Calculations on the (0 1 0) face of monoclinic AgAuS<sub>4</sub> (P2/c, #13) (Ag termination above 2 S) with r2SCAN yield a change in distance of the outermost Ag atoms from the slab midplane on relaxation of -1.06 Å.
With r2SCAN, we obtain for the (0 1 0) face of monoclinic Sn<sub>2</sub>P<sub>2</sub>S<sub>6</sub> (Pc, #7) (half a layer of S termination above half a layer of S and SnP) a change in distance of the outermost S atoms from the slab midplane on relaxation of -0.04 Å.